Computed values

Calculations on Cs2NaNbSe4 (space group Fddd, #70) with r²SCAN+rVV10 with independent particles and HSE06's gap, at long wavelengths yield a static birefringence Δn (IPA) of 0.012 and a n(0) (IPA) of 2.10.